With DFT (r2SCAN), we obtain for Rb$_{2}$W$_{3}$O$_{9}$(TeO$_{3}$) (space group P31c, No. 159) (T = 300 K) an a-axis κ$_{ph}$ within one 100 nm crystallite of 1.4 W/mK, a κ$_{L}$ ∥ b (within one 100 nm grain) of 1.4 W/mK and an intragranular κ$_{lat}$ along the c axis (grain size 100 nm) of 0.51 W/mK.
With r2SCAN+rVV10, we obtain for BaSrMgP2 (space group Cmc21) (at 600 K) an a-axis κ$_{ph}$ within one 100 nm crystallite of 1.7 W/mK, a κ$_{L}$ ∥ b (within one 100 nm grain) of 0.87 W/mK and an intragranular κ$_{lat}$ along the c axis (grain size 100 nm) of 1.2 W/mK.
With r2SCAN+rVV10, we obtain for CrSbS3 (space group Pnma) (at 300 K) an a-axis κ$_{ph}$ within one 100 nm crystallite of 1.3 W/mK, a κ$_{L}$ ∥ b (within one 100 nm grain) of 6.4 W/mK and an intragranular κ$_{lat}$ along the c axis (grain size 100 nm) of 1.1 W/mK.
With DFT (r2SCAN), we obtain for Cu2MnSiSe4 (space group Pmn21) (at 300 K) an a-axis κ$_{ph}$ within one 100 nm crystallite of 1.8 W/mK, a κ$_{L}$ ∥ b (within one 100 nm grain) of 1.4 W/mK and an intragranular κ$_{lat}$ along the c axis (grain size 100 nm) of 1.8 W/mK.
Calculations on EuTiO$_{3}$Cl (space group C2/m, No. 12) (T = 600 K) with DFT (r2SCAN) yield an a-axis κ$_{ph}$ within one 100 nm crystallite of 1.8 W/mK, a κ$_{L}$ ∥ b (within one 100 nm grain) of 2.7 W/mK and an intragranular κ$_{lat}$ along the c axis (grain size 100 nm) of 1.0 W/mK.
With r2SCAN+rVV10, we obtain for Ba3Mg2Sb4 (space group C2/m) (at 300 K) (remark: metallic, and in good metals electrons carry most of the heat; the lattice part leaves out scattering by electrons, so may be too high) an a-axis κ$_{ph}$ within one 100 nm crystallite of 1.4 W/mK, a κ$_{L}$ ∥ b (within one 100 nm grain) of 1.9 W/mK and an intragranular κ$_{lat}$ along the c axis (grain size 100 nm) of 1.4 W/mK.
Calculations on Ga-1212 (Sr$_{2}$YCu$_{2}$GaO$_{7}$) (T = 600 K) with DFT (r2SCAN) yield an a-axis κ$_{ph}$ within one 100 nm crystallite of 1.2 W/mK, a κ$_{L}$ ∥ b (within one 100 nm grain) of 1.9 W/mK and an intragranular κ$_{lat}$ along the c axis (grain size 100 nm) of 2.1 W/mK.
Calculations on CsBeCrSe3 (space group Cmcm) (at 600 K) with r2SCAN+rVV10 yield an a-axis κ$_{ph}$ within one 100 nm crystallite of 2.4 W/mK, a κ$_{L}$ ∥ b (within one 100 nm grain) of 0.42 W/mK and an intragranular κ$_{lat}$ along the c axis (grain size 100 nm) of 1.1 W/mK.
With r2SCAN+U, we obtain for Mn$_{2}$CrO$_{4}$ (space group C2/c, No. 15) (T = 300 K) an a-axis κ$_{ph}$ within one 100 nm crystallite of 9.3 W/mK, a κ$_{L}$ ∥ b (within one 100 nm grain) of 9.6 W/mK and an intragranular κ$_{lat}$ along the c axis (grain size 100 nm) of 9.8 W/mK.
With DFT (r2SCAN), we obtain for orthorhombic Sr$_{2}$ScGaO$_{5}$ (T = 600 K) an a-axis κ$_{ph}$ within one 100 nm crystallite of 1.7 W/mK, a κ$_{L}$ ∥ b (within one 100 nm grain) of 1.7 W/mK and an intragranular κ$_{lat}$ along the c axis (grain size 100 nm) of 1.7 W/mK.
Calculations on Cd$_{2}$OS (space group Cmc2$_{1}$, No. 36) (T = 300 K) with DFT (r2SCAN) yield an a-axis κ$_{ph}$ within one 100 nm crystallite of 3.0 W/mK, a κ$_{L}$ ∥ b (within one 100 nm grain) of 1.7 W/mK and an intragranular κ$_{lat}$ along the c axis (grain size 100 nm) of 2.1 W/mK.
With r2SCAN+U, we obtain for trirutile nickel(II) antimonate (T = 300 K) an a-axis κ$_{ph}$ within one 100 nm crystallite of 15 W/mK, a κ$_{L}$ ∥ b (within one 100 nm grain) of 15 W/mK and an intragranular κ$_{lat}$ along the c axis (grain size 100 nm) of 16 W/mK.